With SevenNet-0 (machine-learned potential), we obtain for Ga4BSb5 in R3m (on the lattice of Al4BSb5) a lowest optical phonon at the zone centre (negative if imaginary) of 27.61 cm⁻¹.

With DFT (PBEsol), we obtain for rhombohedral Ni<sub>3</sub>C (under uniaxial strain of +1% in the [11-20] direction) a lowest optical phonon at the zone centre (negative if imaginary) of 134.7 cm⁻¹.

Calculations on Ru5Ni in P-6m2 with PET-OMat-S (machine-learned potential) yield a lowest optical phonon at the zone centre (negative if imaginary) of 81.94 cm⁻¹.

With BEEF-vdW, we obtain for YCo2Ge2 in I4/mmm (+1.5% biaxial strain in the (001) plane) a lowest optical phonon at the zone centre (negative if imaginary) of 132.2 cm⁻¹.

Calculations on ordered MgS<sub>0.5</sub>Se<sub>0.5</sub> in R-3m, no. 166 (+0.5% (0001) biaxial strain) with DFT (PBEsol) yield a lowest optical phonon at the zone centre (negative if imaginary) of 134.0 cm⁻¹, a mean lattice thermal conductivity at 300 K of 5.203 W/(m K), a lattice thermal conductivity across the c axis at 300 K of 5.088 W/(m K), a lattice thermal conductivity along the c axis at 300 K of 5.432 W/(m K) and a mean lattice thermal conductivity at 300 K with a single isotope of each element of 5.346 W/(m K).

Calculations on Pb4Mg2TeSSe4 in C2/m, #12 with r2SCAN meta-GGA yield a lowest optical phonon at the zone centre (negative if imaginary) of -48.99 cm⁻¹.

With r2SCAN meta-GGA, we obtain for TiSi<sub>2</sub>C<sub>3</sub> in P6<sub>3</sub>mc, no. 186 (under uniaxial strain of +2% in the [0001] direction) a lowest optical phonon at the zone centre (negative if imaginary) of 53.97 cm⁻¹, a mean lattice thermal conductivity at 300 K of 120.4 W/(m K), a lattice thermal conductivity across the c axis at 300 K of 156.1 W/(m K), a lattice thermal conductivity along the c axis at 300 K of 49.12 W/(m K) and a mean lattice thermal conductivity at 300 K with a single isotope of each element of 135.1 W/(m K).

With SevenNet-l3i5 (machine-learned potential), we obtain for PbRhCl<sub>6</sub> in R-3m, no. 166 (with the lattice vectors of BaRhCl<sub>6</sub>) a lowest optical phonon at the zone centre (negative if imaginary) of -64.50 cm⁻¹.

With DFT (PBEsol), we obtain for WTi3Si4 in Pmm2 a lowest optical phonon at the zone centre (negative if imaginary) of 120.4 cm⁻¹, an electron-phonon coupling constant λ of 0.420 and an electrons' mean free path at 300 K of 6.082 nm.

With SevenNet-l3i5 (machine-learned potential), we obtain for LaPdBi<sub>2</sub> in P4/nmm, no. 129 a lowest optical phonon at the zone centre (negative if imaginary) of 25.40 cm⁻¹.

With DFT (PBEsol), we obtain for HfZrCo2As2 in P-4m2 a lowest optical phonon at the zone centre (negative if imaginary) of 124.0 cm⁻¹.

Calculations on CGe5Si2 in Pmm2 with GFN1-xTB (tight binding) yield a lowest optical phonon at the zone centre (negative if imaginary) of 63.03 cm⁻¹.

When unstrained SrCl2 (Fm-3m) is measured, the thermal conductivity is 2.2074 W/(m K) (ceramic, 299.01 K, hot pressed with 3 vol% TiO2, corrected for TiO2 and radiation, radial heat flow) and the thermal conductivity is 2.2074 W/(m K) (ceramic, 299.01 K, 99% dense, hot pressed with 3 vol% TiO2, corrected for radiation and TiO2, radial heat flow). Calculations on fluorite-type SrCl2 in Fm-3m (-1.2% biaxial strain in the (111) plane) with DFT (PBEsol) yield a lowest optical phonon at the zone centre (negative if imaginary) of 136.6 cm⁻¹, a mean lattice thermal conductivity at 300 K of 2.954 W/(m K), a lattice thermal conductivity across the c axis at 300 K of 2.991 W/(m K), a lattice thermal conductivity along the c axis at 300 K of 2.879 W/(m K) and a mean lattice thermal conductivity at 300 K with a single isotope of each element of 2.976 W/(m K).

Calculations on hexagonal Mg<sub>3</sub>BN<sub>3</sub> with DFT (PBEsol) yield a lowest optical phonon at the zone centre (negative if imaginary) of 49.24 cm⁻¹.

With PET-MAD-S 1.6 (machine-learned potential), we obtain for Li<sub>2</sub>InAlSe<sub>4</sub> in I-4, no. 82 a lowest optical phonon at the zone centre (negative if imaginary) of 73.83 cm⁻¹, a mean lattice thermal conductivity at 300 K of 7.740 W/(m K), a lattice thermal conductivity across the c axis at 300 K of 6.833 W/(m K), a lattice thermal conductivity along the c axis at 300 K of 9.553 W/(m K) and a mean lattice thermal conductivity at 300 K with a single isotope of each element of 7.955 W/(m K).

With DFT (PBEsol), we obtain for BaPt<sub>2</sub>Zn<sub>2</sub> in I4/mmm, no. 139 a lowest optical phonon at the zone centre (negative if imaginary) of 60.72 cm⁻¹, a resistivity from phonons at 300 K (in the basal plane) of 17.50 μΩ cm, a resistivity from phonons at 300 K (along c) of 18.04 μΩ cm, an electron-phonon coupling constant λ of 0.299 and an electrons' mean free path at 300 K of 10.16 nm.

Calculations on Cu<sub>2</sub>ZrP<sub>2</sub> in P-3m1, no. 164 (+4.5% strain along [0001], no Poisson relaxation) with r2SCAN meta-GGA yield a lowest optical phonon at the zone centre (negative if imaginary) of 101.9 cm⁻¹.

Calculations on TiGe<sub>2</sub>O<sub>6</sub> in P-31m, no. 162 with r²SCAN+D3(BJ) yield a lowest optical phonon at the zone centre (negative if imaginary) of 165.6 cm⁻¹, a mean electronic relative permittivity of 5.285, a long-wavelength refractive index (mean over directions) of 2.299 and a birefringence (extraordinary less ordinary index) of 0.078.

Calculations on CaTiPt<sub>2</sub>Al in I-4m2, no. 119 with HISS yield a lowest optical phonon at the zone centre (negative if imaginary) of 108.5 cm⁻¹.

Calculations on Ta<sub>3</sub>Rh<sub>5</sub> in Cmmm, no. 65 (+1.6% equibiaxial strain in (001), other strain components zero) with HSE06 hybrid DFT yield a lowest optical phonon at the zone centre (negative if imaginary) of 95.61 cm⁻¹.

With PET-MAD-S 1.6 (machine-learned potential), we obtain for Tl<sub>2</sub>SnPbSe<sub>3</sub> in Cm, no. 8 a lowest optical phonon at the zone centre (negative if imaginary) of 12.08 cm⁻¹.

With DFT (PBEsol), we obtain for LaSCl in Pnma, no. 62 a lowest optical phonon at the zone centre (negative if imaginary) of 50.34 cm⁻¹, a mean lattice thermal conductivity at 300 K of 1.832 W/(m K) and a mean lattice thermal conductivity at 300 K with a single isotope of each element of 1.837 W/(m K).

Calculations on ZrSe in P4/nmm, no. 129 with HSE06 hybrid DFT yield a lowest optical phonon at the zone centre (negative if imaginary) of -84.44 cm⁻¹.

With HSE06 hybrid DFT, we obtain for ordered NbGa<sub>0.5</sub>Al<sub>1.5</sub> in R-3m, no. 166 a lowest optical phonon at the zone centre (negative if imaginary) of 92.85 cm⁻¹.

With SevenNet-l3i5 (machine-learned potential), we obtain for D019 Ni<sub>3</sub>Sn (+0.8% (10-10) biaxial strain) a lowest optical phonon at the zone centre (negative if imaginary) of 83.10 cm⁻¹.

Calculations on Mg<sub>2</sub>SnSiN<sub>4</sub> in I-42m, no. 121 (at 5 GPa) with DFT (PBEsol) yield a lowest optical phonon at the zone centre (negative if imaginary) of 199.9 cm⁻¹, a mean lattice thermal conductivity at 300 K of 50.29 W/(m K), a lattice thermal conductivity across the c axis at 300 K of 54.05 W/(m K), a lattice thermal conductivity along the c axis at 300 K of 42.77 W/(m K) and a mean lattice thermal conductivity at 300 K with a single isotope of each element of 56.03 W/(m K).

With PET-OMat-S (machine-learned potential), we obtain for FeTi2Si2 in C2/m a lowest optical phonon at the zone centre (negative if imaginary) of 142.2 cm⁻¹.

Calculations on LaAsS<sub>2</sub> in Cm, no. 8 with r2SCAN meta-GGA yield a lowest optical phonon at the zone centre (negative if imaginary) of 50.56 cm⁻¹.

Calculations on K<sub>2</sub>PbSnBi<sub>2</sub> in P3m1, no. 156 with DFT (PBEsol) yield a lowest optical phonon at the zone centre (negative if imaginary) of 25.44 cm⁻¹.

Calculations on reidite (ZrSiO<sub>4</sub>) (+0.8% (001) biaxial strain) with DFT (PBEsol) yield a lowest optical phonon at the zone centre (negative if imaginary) of 195.8 cm⁻¹.

With DFT (PBEsol), we obtain for Lu<sub>2</sub>ScInO in P4/mmm, no. 123 (with the lattice vectors of Y<sub>2</sub>ScInO) a lowest optical phonon at the zone centre (negative if imaginary) of 100.7 cm⁻¹.

Calculations on La<sub>7</sub>In in Fm-3m, no. 225 (under uniaxial strain of +3% in the [110] direction) with r2SCAN meta-GGA yield a lowest optical phonon at the zone centre (negative if imaginary) of -31.04 cm⁻¹.